formula, symmetry, functional, result
Ti6MoGa, P-6m2, r2SCAN meta-GGA, mean Bader basin volume (Ti) 13.6 Å³; mean Bader basin volume (Mo) 28.6 Å³; mean Bader basin volume (Ga) 22.2 Å³
Y3Sb2S, Immm, r²SCAN+rVV10, plasma frequency 3.74 eV; rms Fermi velocity 7.05 ×10⁵ m/s; resistivity times mean free path 25.5 ×10⁻¹⁶ Ω m²; lowest plasma frequency 3.58 eV; highest plasma frequency 4.04 eV; resistivity times mean free path along best axis 23.5 ×10⁻¹⁶ Ω m²